Computed values

At the r²SCAN level, C1 Dy3 Pb1 [Pm-3m] shows a states at the Fermi level per eV per atom of its element (Dy 5d) of 0.62, a states at the Fermi level per eV per atom of its element (Pb 6s) of 0.015, a states at the Fermi level per eV per atom of its element (Pb 6p) of 0.038 and a states at the Fermi level per eV per atom of its element (C 2p) of 0.069.

According to r2SCAN+U, EuCrAmSnO6 [F-43m] has a states at the Fermi level per eV per atom of its element (Sn 5p) of 0.00 and a states at the Fermi level per eV per atom of its element (O 2p) of 0.080.